dolomite CaMg(CO$_3$)$_2$, structure relaxed with r2SCAN+D4 by r2SCAN (remark: of the electrons alone, at long wavelengths) -> refractive index 1.63, birefringence 0.172; vs experiment: refractive index = 1.626 (dolomite, single crystal, at 589 nm, mean of the principal indices), size of the birefringence = 0.177 (dolomite)
calcium vanadium oxide CaV$_2$O$_6$ [C2/m] by r2SCAN (remark: of the electrons alone, at long wavelengths) -> refractive index 1.93, birefringence 0.249
moganite (SiO2) [C2/c] by r2SCAN, of the electrons alone, at long wavelengths -> refractive index 1.541, birefringence 0.012; vs experiment: SiO2 (amorphous, fused quartz): refractive index = 1.46 (visible); SiO2 (quartz, P3121): size of the birefringence = 0.009 (amethyst quartz)
zirconium molybdenum oxide ZrMo$_8$O$_{26}$ [P$\bar{1}$] by r2SCAN, of the electrons alone, at long wavelengths -> refractive index 2.325, birefringence 0.366